r2SCAN+D3(BJ) run on ZrHf₄S₈Te₂ [#12], at 2 gigapascals finished: lattice constant a = 22.08 Å, lattice constant b = 3.660 Å, lattice constant c = 8.861 Å, density = 6.329 g/cm³, mean distance to the nearest neighbour = 2.549 Å, shortest distance from Te to its first shell of neighbours = 2.842 Å
HSE06 run on Sr₄Fe₃O₁₀ (strontium iron oxide) [#139] finished: sizes of the largest moments within atomic spheres (Fe) = 3.62 μB
r2SCAN and r2SCAN+rVV10 run on TeO₃ [#12] finished: electronic permittivity = 3.45, ionic permittivity = 3.35, refractive index = 1.86, birefringence = 0.318, reflectance below the gap = 0.090, electronic polarisability = 5.80 Å³ per formula unit
r²SCAN run on BaPt6B4 [P-3m1] finished: absorption of a small sphere in water (400 to 700 nm) = 18 μm²/μm³, absorption of a small sphere in water (700 to 1350 nm) = 9.0 μm²/μm³
r2SCAN+U run on Na2CoSi4O10 [P-1] (remark: without LO-TO splitting) finished: top optical phonon = 1129 cm-1
r2SCAN+rVV10 run on K₆I₅Br [#12] finished: energy of formation = -1.74 eV/atom
r²SCAN run on CoNiPd2 [P4/mmm] finished: field gradient Vzz (Co) = -4.50 ×10²¹ V/m², field gradient's asymmetry (Co) = 0.00, quadrupole coupling size (Co) = 45.7 MHz, highest NQR line (Co) = 9.79 MHz, field gradient Vzz (Ni) = -0.18 ×10²¹ V/m², field gradient's asymmetry (Ni) = 0.00
r²SCAN run on intermetallic Sc₂NiZn₁₆ [#160] finished: absorption of a small sphere in water (400 to 700 nm) = 12 μm²/μm³, absorption of a small sphere in water (700 to 1350 nm) = 5.1 μm²/μm³
r2SCAN+rVV10 run on K₂SeI₂Br₄ [#87] finished: mean Bader basin volume (K) = 22.6 Å³, mean Bader basin volume (Se) = 16.7 Å³, mean Bader basin volume (I) = 46.2 Å³, mean Bader basin volume (Br) = 36.5 Å³
r²SCAN run on wurtzite ZnO [P63mc], In on Zn's site next to Na on Zn's site finished: lowest energy found relative to the nearest pair (charge 0, 4.56 Å apart) = 0.13 eV
r2SCAN with HSE06 band edges run on La₃MgAlS₇ (lanthanum magnesium aluminum sulfide) [#173], nitrogen substitutional on sulfur, Wyckoff position 2b at (1/3, 2/3, 0.78), growth conditions that minimize the defect formation energy (remark: further charges may be stable) finished: formation energy with Fermi level in mid gap = 2.10 eV
r2SCAN+rVV10 run on Sn2MgO2Cl2 [C2/m] finished: energy of formation = -1.82 eV/atom
r2SCAN+rVV10 run on Bi₃AsTe₃ [#11] finished: electron mass (along b) = 0.12 m_e, electron mass (at 24° from [101]) = 0.20 m_e, electron mass (at 6° from [10−1]) = 0.26 m_e
r²SCAN run on Zr₂B (zirconium boride) [#160] finished: volume = 17.1 Å³/atom
r²SCAN run on YRh2PtB [P4/mmm] finished: interband ε2 (3 eV) = 14, interband ε2 (5 eV) = 9.1
r2SCAN with HSE06 band edges run on aragonite CaCO₃, yttrium substitutional on calcium, at the chemical potential limit most favorable to the defect (remark: further charges may be stable) finished: formation energy with Fermi level in mid gap = 0.29 eV
HSE06 run on Ba₇IrB₆O₁₈ [#148] finished: computed band gap = 1.86 eV
HSE06 run on SnCd₂S₂Se [#156], (112̄0) face, slab thickness = 9.9 Å finished: surface electron affinity = 4.01 eV
rVV10 run on Rb₄GeP₄S₁₂ [#15] finished: energy of formation = -0.70 eV/atom
r2SCAN+rVV10 with HSE06 band edges run on I4/mmm In(101)/P6₃/mmc WS₂(0001) interface (remark: this method failed a lab check: a barrier's change between two metals on one substrate) finished: electron barrier = 0.408 eV, hole barrier = 1.10 eV
r2SCAN shifted to the HSE06 gap run on Lu2O2(O2) [C2/m] finished: refractive index at 589 nm (at 30° from c) = 1.90, refractive index at 589 nm (along b) = 1.91, refractive index at 589 nm (at 24° from a) = 2.06
r²SCAN run on BaAl2Si2O8 [P21/c], at 300 K finished: lattice thermal conductivity (a) = 3.7 W/(m K), lattice thermal conductivity (b) = 3.2 W/(m K), lattice thermal conductivity (c) = 3.6 W/(m K); vs experiment: BaAl2Si2O8 (celsian, C2/c): thermal conductivity 1.42 W/(m K) (bulk average, natural mineral, from water-saturated powder, needle probe), thermal conductivity 1.42 W/(m K) (bulk mineral average, from water-saturated powder, needle probe)
r2SCAN+U run on MnB₄O₇ [#63], temperature: 300 K finished: frequency below which heat is carried (50%) = 106 cm-1, frequency below which heat is carried (90%) = 292 cm-1
HSE06 run on Sr₄Au₂BiSb (strontium gold bismuth antimonide) [#123] finished: computed least direct gap = 0.68 eV